First-principles data

compound  symmetry  functional  remark  result
amorphous In84Si10Sn6 oxide  -  r²SCAN+rVV10  a learned potential made the glass  electronic dielectric constant 4.19; static dielectric constant 15.2
CaB2S4  Pbcn  HSE06  -  calculated least direct gap 3.02 eV; calculated band gap with spin-orbit coupling 3.02 eV